Simulation summary

formula; space group; theory; result
scandium zirconium indium nitride (ScZrInN); P3̄m1; r2SCAN; "unit cell volume 138.8 Å³; number of atoms in the cell 8"
CuIn₂ intermetallic; R3̄m; PBEsol; "unit cell volume (hexagonal axes) 185.1 Å³; number of atoms in the cell 9"
Cu4Mg5S7; P-3m1; r2SCAN; "unit cell volume 260.2 Å³; number of formula units Z 1"
V8GaC4; C2/m; LDA; unit cell volume (26 atoms) 277.7 Å³
BaPdGeSi₂; I4mm; MACE-MPA-0 (machine-learned potential); "unit cell volume 210.2 Å³; number of atoms in the cell 10"
tetragonal sodium tetrahydridoborate; P4₂/nmc; r2SCAN+rVV10; unit cell volume (12 atoms) 104.6 Å³
V5TaSiC3; P3m1; PET-OMat-S (machine-learned potential); "unit cell volume 120.8 Å³; number of atoms in the cell 10"
strontium lithium bismuth telluride (SrLiBiTe₃); P2₁/m; PBEsol; unit cell volume (12 atoms) 381.6 Å³
hafnium platinum sulfide (HfPtS₄); P2/m; MACE-MPA-0+D3(BJ) (machine-learned potential); "unit cell volume 119.6 Å³; number of formula units Z 1"
Tb₃Ni₂B₂N₃; I4/mmm; r2SCAN; "unit cell volume 243.0 Å³; number of atoms in the cell 20"
Sc₄RhAg₃ intermetallic; P4/mmm; LDA; "unit cell volume 142.8 Å³; number of atoms in the cell 8; volume per atom 17.85 Å³"
Cu₄ZnCdAl₂Te₈; Amm2; PET-OMat-S (machine-learned potential); unit cell volume (32 atoms) 908.9 Å³
NbCo3; R-3m; r2SCAN; unit cell volume (hexagonal axes, Z = 9) 427.7 Å³
ScAl2N3; P63mc; PBEsol; "unit cell volume 139.8 Å³; number of atoms in the cell 12; volume per atom 11.65 Å³"
CNS₂F₅; P1̄; r2SCAN+rVV10; unit cell volume (18 atoms) 259.6 Å³
MgBeGe₂Sb₄; I4̄; r2SCAN; "unit cell volume 453.7 Å³; number of formula units Z 2"
6H-CaAlSi; -; r2SCAN; "unit cell volume 401.0 Å³; number of atoms in the cell 18"
rhombohedral elemental antimony; -; optB88-vdW; "unit cell volume (hexagonal axes, 6 atoms) 192.4 Å³; volume per atom 32.06 Å³"
rock salt rubidium chloride; -; PET-OMAD-S (machine-learned potential); "unit cell volume 280.1 Å³; number of atoms in the cell 8"
Tl4UPu3Te8; R-3m; r2SCAN+rVV10; "unit cell volume (hexagonal axes) 1707 Å³; number of formula units Z 3"
cupric selenide; R3̄m; r2SCAN+rVV10; unit cell volume (hexagonal axes, Z = 6) 239.6 Å³
MoCo₂Al intermetallic; Fm3̄m; r2SCAN; unit cell volume (16 atoms) 201.3 Å³
indium gallium phosphide (In₃GaP₄); I4̄3m; PBE; "unit cell volume 332.4 Å³; number of formula units Z 2"
lutetium cobalt beryllium silicide (LuCoBeSi); Cmcm; r2SCAN; "unit cell volume 227.8 Å³; number of atoms in the cell 16"